- rhombohedral GaBeAsTe (R3m), hydrogen at an interstitial site (H_i): the study of a defect (r2SCAN+rVV10, against HSE06's band edges) defect formation energy for a midgap Fermi level, minimized over the allowed atomic chemical potentials 2.08 eV
- rhombohedral magnesium tin nitride (R-3m), aluminum on the tin site (Al_Sn): the study of a defect (r2SCAN+rVV10, against HSE06's band edges, with one trapped carrier's self-interaction removed) defect formation energy for a midgap Fermi level, minimized over the allowed atomic chemical potentials 0.79 eV
- hexagonal In2SrP2 (P63/mmc), hydrogen at an interstitial site (H_i): the study of a defect (r2SCAN, against HSE06's band edges) defect formation energy for a midgap Fermi level, minimized over the allowed atomic chemical potentials 1.57 eV
- trigonal calcium sulfite (P-3), nitrogen on the oxygen site (N_O): the study of a defect (r2SCAN, against HSE06's band edges, with one trapped carrier's self-interaction removed) defect formation energy for a midgap Fermi level, minimized over the allowed atomic chemical potentials 0.62 eV
- tetragonal SnCd2SiAs4 (I-4), cobalt on the silicon site (Co_Si): the study of a defect (r2SCAN+rVV10, against HSE06's band edges) defect formation energy for a midgap Fermi level, minimized over the allowed atomic chemical potentials 1.98 eV, ΔHf of the defect at EF = E_VBM + Eg/2 on its energetically preferred site, in its most favorable growth limit 1.98 eV
- orthorhombic SnAl2O5 (Cmcm), iron on the aluminum site (Fe_Al): the study of a defect (r2SCAN, against HSE06's band edges) defect formation energy for a midgap Fermi level, minimized over the allowed atomic chemical potentials 0.31 eV
- orthorhombic AlGaCuAgS4 (P2221), phosphorus on the sulfur site (P_S): the study of a defect (r2SCAN+rVV10, against HSE06's band edges) defect formation energy for a midgap Fermi level, minimized over the allowed atomic chemical potentials 0.77 eV